Calculated properties

Within r²SCAN+U, In₃VO₆ (R3̄) is found to have a first-neighbor distance r(V–O) of 2.02 angstrom and a first-neighbor distance r(In–O) of 2.13 angstrom. Zr₆TiV₃Ag₂ (I4mm) was studied in DFT (PBEsol) (remark: doubtful), where its density of states N(E) averaged over approximately E_F ± 0.4 eV equals 1.250 states/eV per atom, its spin polarization around the Fermi energy equals -2.29 % and its largest atomic spin magnetic moment equals 1.359 Bohr magnetons. SrCeV₂O₈ (I4̄m2) was studied in DFT (r2SCAN), where its first-neighbor distance r(V–O) equals 1.71 angstrom, its first-neighbor distance r(Ce–O) equals 2.37 angstrom and its first-neighbor distance r(Sr–O) equals 2.45 angstrom. Within DFT (r2SCAN), Os2O5 (C2/c) is found to have an energy above the convex hull of 0.0 meV per atom, an atomisation energy per atom of 5.44 eV/atom, a ρ of 10.05 g/cc and an energy of formation including the spin-orbit interaction of -1.095 eV/atom. Within r²SCAN+rVV10 shifted to the HSE06 gap, CdGe2Br6 (C2/m) is found to have a refractive index in the long-wavelength limit of 2.30, an ε_∞ of 5.29, a 589 nm refractive index of 2.43, a long-wavelength Δn of 0.076, a birefringence at 589 nm of 0.093 and a V_d of 13. Within DFT (PBEsol), Mo2AlN (P63/mmc) (+2% biaxial strain in the (11-20) plane) is found to have a density of states N(E) averaged over approximately E_F ± 0.2 eV of 0.663 states/eV per atom, an elastic strain energy of 8.405 meV per atom and an average in-plane stress (tensile positive) of 6.687 GPa. Y₂Co₂Zn (C2/c) was studied in DFT (r2SCAN), where its C44 equals 31.8 GPa, its C55 equals 37.8 GPa, its C66 equals 33.8 GPa, its C15 equals -17.1 GPa, its C25 equals -0.4 GPa and its C35 equals 1.9 GPa. Hf₂CuAs (P2₁/m) was studied in DFT (r2SCAN), where its density of electronic states at ε_F equals 0.52 per eV per atom. Cr(PO₄)F (C2/c) (600 K) was studied in r²SCAN+U, where its median free path ℓ of the phonons that carry heat equals 5.8 nm, its median group speed of heat-conducting phonon modes equals 3.3 km/s and its τ_median of heat-conducting phonons equals 1.9 ps. Ag_Mg in AgMg₂GaTe₄ (I4̄2m) (growth conditions giving the lowest defect formation energy) was studied in r²SCAN+rVV10 with HSE06 band edges, where its charge-state +2 formation energy (E_F at the VB maximum) equals 1.22 eV, its charge-state +1 formation energy (E_F at the VB maximum) equals 0.77 eV, its charge-state 0 formation energy (E_F at the VB maximum) equals 0.65 eV and its charge-state -1 formation energy (E_F at the VB maximum) equals 1.22 eV. La2Cu4InGe3 (P-4m2) was studied in DFT (r2SCAN), where its imaginary part of the interband dielectric function at 3 eV equals 14 and its imaginary part of the interband dielectric function at 5 eV equals 8.0. Within DFT (r2SCAN), cubic RbCuF₃ is found to have an atomic volume of 13.5 Å³/atom. Within r²SCAN+rVV10, the SrZnF₄ (112) (I4₁/a)/TeO₂ (110) (P4₁2₁2) interface is found to have an interfacial work of separation of 0.615 J m-2, a smallest cross-interface atomic separation of 1.96 angstrom and an interface dipole Δ of 0.605 eV. the GeTe (100) (Fm3̄m)/InGaO₃ (112̄0) (P6₃/mmc) interface was studied in r²SCAN+rVV10, where its interfacial work of separation equals 1.05 J m-2, its smallest cross-interface atomic separation equals 1.97 angstrom and its interface dipole Δ equals 0.372 eV. Within DFT (r2SCAN), the (100) surface of BaAu (Pnma) (ending in Au over Ba) is found to have a Δz of surface Au (positive away from the slab center) of -0.37 angstrom. Neutral V_Pb (site 1 of 2) in Pb₆S₅Te (C2/m) (supercell size: 36 atoms) was studied in hybrid DFT (HSE06), where its computed width of the largest electronic gap close to E_F equals 1.126 eV and its computed E_gap (HOMO-LUMO) equals 0.000 eV. Within DFT (r2SCAN), Ni₆Zn₅Ga (P2/m) is found to have a ρλ along the worst axis of 14.7 ×10⁻¹⁶ Ω m². Within DFT (r2SCAN), Zr₂NiZn₃ (P6₃/mmc) is found to have an atomic volume of 15.8 Å³/atom. Fr₄BiSbCl₁₂ (P4/mmm) was studied in r²SCAN+rVV10, where its formation energy per atom equals -1.71 eV/atom. Ag₃AsO₄ (P4̄3n) was studied in HSE06 + spin-orbit coupling, where its m_e* (DOS) equals 0.32 m0, its N_c at 300 K equals 4.6e+18 cm⁻³, its effective mass of a hole (m*_h) equals 1.7 m0, its hole DOS mass m_dh equals 3.7 m0 and its hole effective density of states (Nv) at 300 K equals 1.8e+20 cm⁻³. MoPd₂Ag (P4/mmm) was studied in DFT (r2SCAN), where its CIELAB lightness L* equals 81, its CIELAB red-green coordinate a* equals 2, its yellowness (b*) equals -2 and its CIELAB chroma C* equals 2. Tb5Au2Sb (I4/mcm) was studied in DFT (r2SCAN), where its CIELAB lightness L* equals 74, its CIELAB red-green coordinate a* equals 0.00, its yellowness (b*) equals 9 and its CIELAB chroma C* equals 9. Cl_O in Ge(SO₃)₂ (P2₁/c) (at (0.3, 0.72, 0.59) on a 4e lattice site) was studied in r²SCAN with HSE06 band edges, where its full width at half maximum of the emission band at 300 K for hole capture at charge 0 equals 0.73 eV. Pd₆SiSb₂ (P6̄2m) was studied in DFT (r2SCAN), where its real part of the dielectric function at 633 nm equals -1.3 and its ε_2 at 633 nm equals 28.